First-principles data

Li$_5$NbO$_5$(110) surface (C2/m) | r²SCAN | surface energy σ: 0.6 J/m²
AgCa$_8$Pd$_7$(221) surface (Pm$\bar{3}$m) | PBEsol | surface energy σ: 0.9 J/m²